Computed values

formula; space group; method; elastic constant (C44) [GPa]; elastic constant (C55) [GPa]; elastic constant (C66) [GPa]; elastic constant (C15) [GPa]; elastic constant (C25) [GPa]; elastic constant (C35) [GPa]
Mn1 Nb2 S6; C2/m; r²SCAN+rVV10; 42.7; 15.6; 11.7; 3.3; 2.1; 17.5